## CuScOSe in P4/nmm
r²SCAN shifted to the HSE06 gap results
refractive index n (λ → ∞): 2.83
high-frequency dielectric constant: 7.99
refractive index at a wavelength of 589 nm: 3.15
double refraction at long wavelengths: 0.045
birefringence at a wavelength of 589 nm: 0.105
direct optical absorption onset E$_{onset}$ at 1 μm⁻¹: 2.45 eV

## La$_{2}$OS$_{2}$ in P2$_{1}$/c
r²SCAN shifted to the HSE06 gap results
refractive index n (λ → ∞): 2.36
high-frequency dielectric constant: 5.55
refractive index at a wavelength of 589 nm: 2.47
double refraction at long wavelengths: 0.047
birefringence at a wavelength of 589 nm: 0.057
Abbe number: 16

## MgMnP2O7 in C2
r²SCAN+U shifted to the HSE06 gap results
refractive index n (λ → ∞): 1.66
high-frequency dielectric constant: 2.74
refractive index at a wavelength of 589 nm: 1.67
double refraction at long wavelengths: 0.018
birefringence at a wavelength of 589 nm: 0.018
Abbe number: 75

## Rb$_{2}$KVCl$_{6}$ in C2/m
r²SCAN+U+rVV10 shifted to the HSE06 gap results
refractive index n (λ → ∞): 1.67
high-frequency dielectric constant: 2.77
refractive index at a wavelength of 589 nm: 1.69
double refraction at long wavelengths: 0.009
birefringence at a wavelength of 589 nm: 0.009
Abbe number: 31

## Ni$_{2}$FeAsO$_{6}$ in R3
r²SCAN+U shifted to the HSE06 gap results
refractive index n (λ → ∞): 2.17
high-frequency dielectric constant: 4.72
refractive index at a wavelength of 589 nm: 2.27
double refraction at long wavelengths: 0.028
birefringence at a wavelength of 589 nm: 0.034
Abbe number: 14

## La$_{6}$RhBr$_{10}$ in P$\bar{1}$
r²SCAN+rVV10 shifted to the HSE06 gap results
refractive index n (λ → ∞): 2.90
high-frequency dielectric constant: 8.38
refractive index at a wavelength of 589 nm: 1.94
double refraction at long wavelengths: 0.348
birefringence at a wavelength of 589 nm: 0.377
direct optical absorption onset E$_{onset}$ at 1 μm⁻¹: 0.56 eV

## Rb$_{2}$ZnNiF$_{6}$ in Fm$\bar{3}$m
r²SCAN+U shifted to the HSE06 gap results
refractive index n (λ → ∞): 1.53
high-frequency dielectric constant: 2.35
refractive index at a wavelength of 589 nm: 1.54
Abbe number: 84
direct optical absorption onset E$_{onset}$ at 1 μm⁻¹: 6.49 eV
computed onset–gap separation (E$_{onset}$ − E$_{gap}$): 0.45 eV

## Cs2MgSnBr6 in Fm-3m
r²SCAN+rVV10 shifted to the HSE06 gap results
refractive index n (λ → ∞): 1.97
high-frequency dielectric constant: 3.87
refractive index at a wavelength of 589 nm: 2.05
Abbe number: 14
direct optical absorption onset E$_{onset}$ at 1 μm⁻¹: 3.48 eV
computed onset–gap separation (E$_{onset}$ − E$_{gap}$): 0.43 eV

## La2SnI8 in C2/m
r²SCAN+rVV10 shifted to the HSE06 gap results
refractive index n (λ → ∞): 2.35
high-frequency dielectric constant: 5.52
refractive index at a wavelength of 589 nm: 2.53
double refraction at long wavelengths: 0.194
birefringence at a wavelength of 589 nm: 0.286
direct optical absorption onset E$_{onset}$ at 1 μm⁻¹: 2.82 eV

## Na$_{5}$LiNi$_{2}$(CO$_{3}$)$_{2}$(PO$_{4}$)$_{2}$ in Pm
r²SCAN+U shifted to the HSE06 gap results
refractive index n (λ → ∞): 1.59
high-frequency dielectric constant: 2.54
refractive index at a wavelength of 589 nm: 1.61
double refraction at long wavelengths: 0.080
birefringence at a wavelength of 589 nm: 0.084
Abbe number: 59

## C$_{10}$H$_{26}$O$_{6}$P$_{2}$Sn in P$\bar{1}$
r²SCAN+rVV10 shifted to the HSE06 gap results
refractive index n (λ → ∞): 1.59
high-frequency dielectric constant: 2.54
refractive index at a wavelength of 589 nm: 1.61
double refraction at long wavelengths: 0.045
birefringence at a wavelength of 589 nm: 0.049
Abbe number: 56

## K$_{2}$BaZn$_{2}$Se$_{4}$ in C2/m
r²SCAN+rVV10 shifted to the HSE06 gap results
refractive index n (λ → ∞): 2.14
high-frequency dielectric constant: 4.58
refractive index at a wavelength of 589 nm: 2.26
double refraction at long wavelengths: 0.057
birefringence at a wavelength of 589 nm: 0.061
direct optical absorption onset E$_{onset}$ at 1 μm⁻¹: 2.84 eV

## CuZnF$_{4}$ in Cmmm
r²SCAN shifted to the HSE06 gap results
refractive index n (λ → ∞): 1.53
high-frequency dielectric constant: 2.35
refractive index at a wavelength of 589 nm: 1.55
double refraction at long wavelengths: 0.042
birefringence at a wavelength of 589 nm: 0.046
Abbe number: 55

## Sr$_{4}$CrN$_{4}$ in Pnma
r²SCAN shifted to the HSE06 gap results
refractive index n (λ → ∞): 2.36
high-frequency dielectric constant: 5.58
refractive index at a wavelength of 589 nm: 2.63
double refraction at long wavelengths: 0.039
birefringence at a wavelength of 589 nm: 0.085
direct optical absorption onset E$_{onset}$ at 1 μm⁻¹: 2.41 eV

## RaCaBr$_{4}$ in P2/c
r²SCAN+rVV10 shifted to the HSE06 gap results
refractive index n (λ → ∞): 1.78
high-frequency dielectric constant: 3.16
refractive index at a wavelength of 589 nm: 1.81
double refraction at long wavelengths: 0.017
birefringence at a wavelength of 589 nm: 0.019
Abbe number: 35

## CuZn$_{3}$O(PO$_{4}$)$_{2}$ in C2/m
r²SCAN shifted to the HSE06 gap results
refractive index n (λ → ∞): 1.75
high-frequency dielectric constant: 3.06
refractive index at a wavelength of 589 nm: 1.78
double refraction at long wavelengths: 0.062
birefringence at a wavelength of 589 nm: 0.077
Abbe number: 34

## sodium metaphosphate (NaPO$_{3}$) in Pnma
r²SCAN shifted to the HSE06 gap results
refractive index n (λ → ∞): 1.51
high-frequency dielectric constant: 2.27
refractive index at a wavelength of 589 nm: 1.52
double refraction at long wavelengths: 0.011
birefringence at a wavelength of 589 nm: 0.012
Abbe number: 80
measured: NaPO3 (amorphous): refractive index = 1.48 (at 546.1 nm)

## orthorhombic Na$_{2}$Fe(PO$_{4}$)F
r²SCAN+U shifted to the HSE06 gap results
refractive index n (λ → ∞): 1.59
high-frequency dielectric constant: 2.54
refractive index at a wavelength of 589 nm: 1.61
double refraction at long wavelengths: 0.008
birefringence at a wavelength of 589 nm: 0.009
Abbe number: 56

## K$_{3}$Ni$_{2}$O$_{4}$ in P2$_{1}$/m
r²SCAN+U shifted to the HSE06 gap results
refractive index n (λ → ∞): 1.93
high-frequency dielectric constant: 3.73
refractive index at a wavelength of 589 nm: 2.18
double refraction at long wavelengths: 0.403
birefringence at a wavelength of 589 nm: 0.818
direct optical absorption onset E$_{onset}$ at 1 μm⁻¹: 2.29 eV

## K$_{2}$Ag$_{2}$GeBr$_{6}$ in C2/m
r²SCAN+rVV10 shifted to the HSE06 gap results
refractive index n (λ → ∞): 2.06
high-frequency dielectric constant: 4.23
refractive index at a wavelength of 589 nm: 2.18
double refraction at long wavelengths: 0.101
birefringence at a wavelength of 589 nm: 0.123
Abbe number: 9.2

## BaPbAl$_{4}$O$_{8}$ in Imm2
r²SCAN shifted to the HSE06 gap + spin-orbit coupling results
refractive index n (λ → ∞): 1.81
high-frequency dielectric constant: 3.27
refractive index at a wavelength of 589 nm: 1.84
double refraction at long wavelengths: 0.012
birefringence at a wavelength of 589 nm: 0.014
Abbe number: 33

## CuU$_{3}$O$_{10}$ in P$\bar{1}$
r²SCAN shifted to the HSE06 gap results
refractive index n (λ → ∞): 2.11
high-frequency dielectric constant: 4.46
refractive index at a wavelength of 589 nm: 2.18
double refraction at long wavelengths: 0.119
birefringence at a wavelength of 589 nm: 0.160
Abbe number: 21

## BaLa$_{2}$IrO$_{6}$(O$_{2}$) in P2/m
r²SCAN shifted to the HSE06 gap results
refractive index n (λ → ∞): 2.47
high-frequency dielectric constant: 6.09
refractive index at a wavelength of 589 nm: 3.41
double refraction at long wavelengths: 0.108
birefringence at a wavelength of 589 nm: 0.727
direct optical absorption onset E$_{onset}$ at 1 μm⁻¹: 2.06 eV

## K$_{3}$Bi$_{2}$InS$_{6}$ in C2/m
r²SCAN shifted to the HSE06 gap + spin-orbit coupling results
refractive index n (λ → ∞): 2.68
high-frequency dielectric constant: 7.20
refractive index at a wavelength of 589 nm: 3.11
double refraction at long wavelengths: 0.272
birefringence at a wavelength of 589 nm: 0.465
direct optical absorption onset E$_{onset}$ at 1 μm⁻¹: 2.32 eV